[GGA-PBEsol] FeAsO4 (I41md): unit cell volume = 216.6 Å³, number of formula units Z = 4
[GGA-PBEsol] HfTi3O8 (#8): unit cell volume (24 atoms) = 299.3 Å³, volume per atom = 12.47 Å³
[GGA-PBEsol] CsTaF6 (R-3): volume of the unit cell (hexagonal axes, Z = 3) = 622.4 Å³
[r²SCAN] Co9Pd (#38): unit cell volume = 223.0 Å³, number of atoms in the cell = 20, volume per atom = 11.15 Å³
[PET-OMat-S (machine-learned potential)] TiNb5CoNi5 (#44): unit cell volume (Z = 2) = 343.2 Å³, volume per atom = 14.30 Å³
[r²SCAN] Na4(CO3)F2 (#1): unit cell volume (10 atoms) = 123.8 Å³, volume per atom = 12.38 Å³
[HSE12s] HfTa2N (#129): cell volume = 120.9 Å³, number of formula units Z = 2, volume per atom = 15.11 Å³
[HSE] stannite Cu2CdSiTe4: unit cell volume (16 atoms) = 453.7 Å³